Simulation summary

formula, symmetry, theory, remark, result
CaTl₂Pb, No. 152, DFT-r2SCAN, -, unit-cell volume (12 atoms) 343.9 Å³; volume per atom 28.66 Å³
MgAu₅, No. 12, DFT-r2SCAN, -, conventional cell volume 208.6 Å³; number of formula units Z 2; volume per atom 17.38 Å³
In₃Al₂NSb₄, No. 160, PET-MAD-S 1.6 (machine-learned potential), -, conventional cell volume (hexagonal axes) 859.6 Å³; number of atoms in the cell 30; volume per atom 28.65 Å³
PtSSe, P3m1, r2SCAN+rVV10, -, unit cell volume 240.5 Å³; number of atoms in the cell 12; volume per atom 20.04 Å³
Co₂Fe₇, No. 162, TM, "doubtful: the cells may be in different spin or electronic states, so their differences needn't come from the stated change", unit cell volume (9 atoms) 89.50 Å³; volume per atom 9.944 Å³
HgZn₃Se₂Te₂, No. 160, DFT-PBEsol, -, unit cell volume (hexagonal axes) 641.2 Å³; number of formula units Z 3
BaAgFeAs₂, No. 22, DFT-PBE, -, unit cell volume 463.7 Å³; number of atoms in the cell 20
MgV2S6, C2/m, DFT-PBEsol, -, unit cell volume 398.7 Å³; number of formula units Z 2; volume per atom 22.15 Å³